First-principles data

At the TPSS level, Pb2S2SnTe [P-3m1] (remark: doubtful: the gap is so narrow that the bands may be inverted) shows a m_h* (harmonic average over directions) of 0.096 m₀. According to HSE06, ordered Ba0.5Sr0.5F2 [P4/mmm] (remark: doubtful) has a m_h* (harmonic average over directions) of 2.770 m₀. According to N12, NaBaSeF [P4/nmm] (remark: doubtful) has a m_h* (harmonic average over directions) of 0.946 m₀. According to PBEsol, Cl2HgI2In2Pb [Cm] has a m_h* (harmonic average over directions) of 0.478 m₀ and a ΔH_mix relative to HgIn2PbCl4 (C2/m) and HgIn2PbI4 (C2/m) of 8.256 meV/atom.